DFT-PBEsol gives TaPt8 [I4/mmm, No. 139] a min. optical phonon freq. at Γ (imag. as negative) of 91.54 cm^-1.
MACE-MPA-0 (machine-learned potential) predicts that AgRhS2 [R-3m, No. 166] has a min. optical phonon freq. at Γ (imag. as negative) of 57.77 cm^-1.
DFT-r2SCAN predicts that CdMg7O8 [P3m1] has a min. optical phonon freq. at Γ (imag. as negative) of 101.7 cm^-1, a mean clamped-ion dielectric constant of 3.047, a static refractive index n(0) averaged over directions of 1.746 and a Δn (n_e − n_o) of 0.028.
GAM gives ordered W0.25Mo0.75 [Cmmm, No. 65] a min. optical phonon freq. at Γ (imag. as negative) of 115.7 cm^-1.
DFT (LDA) gives LiVTe2 [P63/mmc, No. 194] (+1% isotropic strain within the (0001) plane) a min. optical phonon freq. at Γ (imag. as negative) of 38.93 cm^-1.
rVV10 gives Bi4Te3S3 [Pmn21] (+1.5% shear strain between [010] and [100]) a min. optical phonon freq. at Γ (imag. as negative) of 11.11 cm^-1.
DFT-r2SCAN gives Ge5SSe3Te [R3m, No. 160] a min. optical phonon freq. at Γ (imag. as negative) of 34.73 cm^-1.
PET-OMat-S (machine-learned potential) predicts that Ni3Co [Pm-3m] (on the lattice of Ni3Sn) has a min. optical phonon freq. at Γ (imag. as negative) of 128.3 cm^-1.
PET-OMat-S (machine-learned potential) predicts that high-pressure clinoenstatite (MgSiO3) [C2/c] (-1.5% biaxial strain in the (001) plane) has a min. optical phonon freq. at Γ (imag. as negative) of 157.2 cm^-1.
PET-OMAD-S (machine-learned potential) predicts that BaSn2Te3 [P-1, No. 2] has a min. optical phonon freq. at Γ (imag. as negative) of -28.51 cm^-1.
N12 gives pyrite-type SiN2 a min. optical phonon freq. at Γ (imag. as negative) of 416.3 cm^-1, a mean clamped-ion dielectric constant of 5.404, a static refractive index n(0) averaged over directions of 2.325 and a Δn (n_e − n_o) of 0.000.
HSE06+D3(BJ) gives Al3VO4Cl4 [Fmm2, No. 42] a min. optical phonon freq. at Γ (imag. as negative) of 114.8 cm^-1.